Rb2Na3ReO6 (C2/m), substitutional Pr on the Na site, Wyckoff site 4h, x = 0, y = 0.17, z = 0.5
functional: r2SCAN with HSE06 band edges
remark: further charges may be stable
non-4f unpaired-electron count for net charge +2: 0.00
non-4f unpaired-electron count for net charge +1: 1